Formula & Space group & System & Method & Remark & Result \\
\hline
KHfS2F & P21/m & Hf vacancy, in the growth that favours it most & r²SCAN with HSE06 band edges & - & energy of formation for net charge -4 with the electron chemical potential at the VBM 11.97 eV \\
uranyl chloride & Pnma, No. 62 & tantalum on the uranium site, assuming phase equilibrium with the bulk decomposition products & r²SCAN with HSE06 band edges & further charges may be stable & energy of formation for net charge +1 with the electron chemical potential at the VBM 1.79 eV; energy of formation for net charge 0 with the electron chemical potential at the VBM 3.64 eV; energy of formation for net charge -1 with the electron chemical potential at the VBM 5.35 eV \\
silver indium selenide (AgIn$_{5}$Se$_{8}$) & P$\bar{4}$2m, No. 111 & silver self-interstitial, optimal growth conditions for forming the defect & r²SCAN+rVV10 with HSE06 band edges & - & energy of formation for net charge +2 with the electron chemical potential at the VBM -0.43 eV; energy of formation for net charge +1 with the electron chemical potential at the VBM -0.81 eV; energy of formation for net charge 0 with the electron chemical potential at the VBM 0.36 eV \\
chalcopyrite AgGaS2 & I-42d & Ga on Ag's site, in the growth that favours it most & r²SCAN with HSE06 band edges & further charges may be stable & energy of formation for net charge +2 with the electron chemical potential at the VBM -1.20 eV; energy of formation for net charge +1 with the electron chemical potential at the VBM 0.15 eV; energy of formation for net charge 0 with the electron chemical potential at the VBM 1.57 eV \\